Simulation summary

Compound & Symmetry & Theory & Main component V$_{zz}$ of the EFG tensor at Y [×10²¹ V/m²] & Y quadrupolar asymmetry parameter η$_{Q}$ & Main component V$_{zz}$ of the EFG tensor at Si [×10²¹ V/m²] \\
\hline
yttrium magnesium silicide Y$_{6}$Mg$_{23}$Si & No. 225 & r2SCAN & -1.35 & 0.00 & 0.00 \\